First-principles data

Crystal  Space group  Functional  Result
cubic GaIrCo2  F-43m  r²SCAN  average net Bader charge per Co atom 0.27 e; average net Bader charge per Ir atom -1.14 e; average net Bader charge per Ga atom 0.60 e
Yb2Ti2O7  Fd-3m  r²SCAN  average net Bader charge per Yb atom 2.17 e; average net Bader charge per Ti atom 2.38 e; average net Bader charge per O atom -1.30 e
orthorhombic BiCmS3  Pnma  r²SCAN  average net Bader charge per Bi atom 1.38 e; mean net Bader charge per curium atom 1.84 e; average net Bader charge per S atom -1.07 e
tetragonal IrCaGeSi2  I4mm  r²SCAN  average net Bader charge per Ca atom 1.41 e; average net Bader charge per Ir atom -2.29 e; average net Bader charge per Ge atom -0.48 e; average net Bader charge per Si atom 0.68 e
triclinic C30H22Cl2CuN2O12  P-1  r²SCAN+rVV10  average net Bader charge per N atom -1.18 e; average net Bader charge per H atom 0.16 e; average net Bader charge per Cu atom 1.19 e; average net Bader charge per C atom 0.14 e; average net Bader charge per O atom -1.09 e; average net Bader charge per Cl atom 3.30 e
monoclinic TiAlCa2O6  P2_1/c  r²SCAN  average net Bader charge per Ca atom 1.62 e; average net Bader charge per Al atom 2.60 e; average net Bader charge per Ti atom 2.34 e; average net Bader charge per O atom -1.36 e
CsRb2InP2  Ibam  r²SCAN+rVV10  average net Bader charge per Cs atom 0.66 e; average net Bader charge per Rb atom 0.74 e; average net Bader charge per In atom 0.76 e; average net Bader charge per P atom -1.45 e
AcSbF8  P21/m  r²SCAN  average net Bader charge per Ac atom 2.52 e; average net Bader charge per Sb atom 3.42 e; average net Bader charge per F atom -0.74 e
rhombohedral Cu2Ni7Ca3  R-3m  r²SCAN  average net Bader charge per Ca atom 1.29 e; average net Bader charge per Ni atom -0.49 e; average net Bader charge per Cu atom -0.22 e
tetragonal ZnPt2Y3  P4/mmm  r²SCAN  average net Bader charge per Y atom 1.67 e; average net Bader charge per Pt atom -1.89 e; average net Bader charge per Zn atom -1.23 e
monoclinic Ni5Sc2B4  C2  r²SCAN  average net Bader charge per Sc atom 1.63 e; average net Bader charge per Ni atom -0.28 e; average net Bader charge per B atom -0.47 e
rhombohedral Zn15Au2Sc2  R-3m  r²SCAN  average net Bader charge per Sc atom 1.56 e; average net Bader charge per Au atom -0.88 e; average net Bader charge per Zn atom -0.09 e
orthorhombic NbPaIn2O8  Cmmm  r²SCAN  average net Bader charge per In atom 2.03 e; average net Bader charge per Pa atom 2.99 e; average net Bader charge per Nb atom 2.89 e; average net Bader charge per O atom -1.24 e
NiPt2Ag  R3m  r²SCAN  average net Bader charge per Ni atom 0.48 e; average net Bader charge per Pt atom -0.32 e; average net Bader charge per Ag atom 0.16 e
trigonal InCeSrCl6  P-31c  r²SCAN+U  average net Bader charge per Sr atom 1.64 e; average net Bader charge per Ce atom 2.10 e; average net Bader charge per In atom 0.85 e; average net Bader charge per Cl atom -0.76 e
orthorhombic UNiTlS3  Cmcm  r²SCAN  average net Bader charge per Tl atom 0.67 e; average net Bader charge per Ni atom 0.40 e; average net Bader charge per U atom 2.02 e; average net Bader charge per S atom -1.03 e